Simulation summary

According to r2SCAN meta-GGA, Hf2 In5 Ni2 Zr2 (P2/m, monoclinic) has a resistivity times mean free path along worst axis of 37.8 ×10⁻¹⁶ Ω m². At the PET-OMat-S (machine-learned potential) level, Ag4 Au1 Ni1 (P4/mmm, tetragonal) shows a volume of 19.6 Å³ per atom. According to r2SCAN meta-GGA, Ag6 O4 Sr1 (Pnna, orthorhombic) has an energy above hull of 2 meV/atom, a cohesive energy of 3.47 eV/atom and a density of 7.33 g/cm³. At the r2SCAN+rVV10 level, Cd1 Sb1 Tl1 (Pnma, orthorhombic) shows a bulk modulus of 42 GPa.